Computed values

PET-MAD, in a cluster expansion on structures that the potential relaxed and DFT didn't gives TiTaN [P3m1] (pair: Ta Ti) a disordering temperature from a cluster expansion fitted to a machine-learning potential of 440 K, a complete disordering temperature (MLIP-based cluster expansion) of 480 K, an antisite fraction at 1000 K from an MLIP-based cluster expansion of 50 % and an energy of ordering from the cluster expansion of a machine-learned force field of 17 meV per atom.